First-principles data

Q: What does full matrix elements in PBEsol, on HSE06's bands give for AgI (space group P6$_{3}$mc, No. 186)?
A: The μ$_{e}$ from full e–ph matrix elements is 130 cm2/V·s.